Calculated properties

DFT (r2SCAN) predicts that MgTi2Ta [P4/mmm] has an imaginary part of the interband dielectric function at 3 eV of 13 and an imaginary part of the interband dielectric function at 5 eV of 7.8.
DFT (r2SCAN) predicts that InTaSe2 [P-6m2] has an imaginary part of the interband dielectric function at 3 eV of 8.6 and an imaginary part of the interband dielectric function at 5 eV of 12.
DFT (r2SCAN) gives Zr2MoRu5B2 [P4/mbm] an imaginary part of the interband dielectric function at 0.5 eV of 11, an imaginary part of the interband dielectric function at 0.75 eV of 12, an imaginary part of the interband dielectric function at 1 eV of 18, an imaginary part of the interband dielectric function at 1.25 eV of 28, an imaginary part of the interband dielectric function at 1.5 eV of 39 and an imaginary part of the interband dielectric function at 2 eV of 34.
DFT (r2SCAN) gives Ag8Au2Zn [C2/m] an imaginary part of the interband dielectric function at 0.5 eV of 98, an imaginary part of the interband dielectric function at 0.75 eV of 28, an imaginary part of the interband dielectric function at 1 eV of 11, an imaginary part of the interband dielectric function at 1.25 eV of 5.5, an imaginary part of the interband dielectric function at 1.5 eV of 3.3 and an imaginary part of the interband dielectric function at 2 eV of 1.5.